DFT results

According to r2SCAN meta-GGA, Y$_6$CuZn$_5$ (Immm, no. 71) has a unit cell volume (24 atoms) of 536.2 Å³.
According to GFN1-xTB (tight binding), WS3 (Pm-3m) has a cell volume (Z = 1) of 101.8 Å³.
According to DFT (PBEsol), MnCoPtAl (F-43m) has a volume of the conventional unit cell (Z = 4) of 206.5 Å³ and a volume per atom of 12.91 Å³.
At the r2SCAN meta-GGA level, MgNiIr$_2$ (C2/m, no. 12) shows a cell volume V (Z = 2) of 110.5 Å³ and a volume per atom of 13.81 Å³.
At the HSE06 hybrid DFT level, CsRbH$_2$Br$_3$Cl (C2, no. 5) shows a conventional cell volume of 531.8 Å³ and a number of atoms in the cell of 16.
According to PET-OMat-S (machine-learned potential), MnFe$_2$Pb$_3$ (Cmmm, no. 65) has a unit-cell volume of 242.6 Å³, a number of formula units Z of 2 and a volume per atom of 20.22 Å³.
According to r2SCAN meta-GGA, SrLaAgTe$_3$ (Pnma, no. 62) has a unit cell volume (Z = 4) of 804.7 Å³.
At the r2SCAN+rVV10 level, Sr$_2$IrAl (R3m, no. 160) shows a unit cell volume (hexagonal axes) of 391.7 Å³ and a number of atoms in the cell of 12.
According to r2SCAN meta-GGA, BiInS$_3$ (P2$_1$/m, no. 11) has a unit cell volume (10 atoms) of 257.8 Å³.
According to r2SCAN meta-GGA, Cu2In5GaP4S4 (I-42m) has a cell volume (32 atoms) of 727.2 Å³.
According to PET-OMat-S (machine-learned potential), alpha-Sr$_2$CrO$_4$ has a volume of the conventional unit cell of 188.3 Å³ and a number of formula units Z of 2.
According to r2SCAN+rVV10, K$_2$Ba$_3$Ag$_{18}$ (R-3m, no. 166) has a cell volume V (hexagonal axes, Z = 3) of 1640 Å³.
At the r2SCAN meta-GGA level, Sr$_2$GaSbO$_6$ (P2$_1$/c, no. 14) shows a cell volume V of 244.0 Å³ and a number of atoms in the cell of 20.
According to PET-MAD-S 1.6 (machine-learned potential), MoTi$_3$S$_6$Se$_2$ (C2/m, no. 12) has a volume of the conventional unit cell (Z = 2) of 473.3 Å³.
At the MACE-MPA-0 (machine-learned potential) level, Al3As2Sb (I-4m2) shows a unit-cell volume (12 atoms) of 303.1 Å³ and a volume per atom of 25.26 Å³.
According to DFT-LDA, AlP (P4$_2$/mnm, no. 136) has a cell volume V of 168.3 Å³ and a number of atoms in the cell of 8.
According to PET-OMat-S (machine-learned potential), Fe$_3$CoPtNi (Amm2, no. 38) has a conventional cell volume (12 atoms) of 146.2 Å³.
At the HISS level, ordered Sn$_{0.375}$Ge$_{0.25}$Si$_{0.375}$ (P3m1, no. 156) shows a cell volume V of 204.2 Å³ and a number of atoms in the cell of 8.
At the LAK level, BaPbO$_3$ (Imma, no. 74) shows a unit cell volume of 327.3 Å³ and a number of atoms in the cell of 20.
According to r2SCAN+rVV10, BaAcTeF3 (P4/nmm) has a conventional cell volume of 270.6 Å³ and a number of formula units Z of 2.
At the r2SCAN+rVV10 level, CPN$_3$ (P3, no. 143) shows a cell volume V of 680.0 Å³ and a number of formula units Z of 8.
According to PET-OMat-S (machine-learned potential), Mg$_2$Pb$_3$S$_4$Se (Imm2, no. 44) has a volume of the conventional unit cell of 484.7 Å³ and a number of atoms in the cell of 20.
At the r2SCAN meta-GGA level, HfH (P4$_2$/mmc, no. 131) shows a unit cell volume of 49.40 Å³, a number of atoms in the cell of 4 and a volume per atom of 12.35 Å³.
According to PW91, B2 MgAu (Pm-3m, no. 221) has a cell volume (2 atoms) of 36.07 Å³.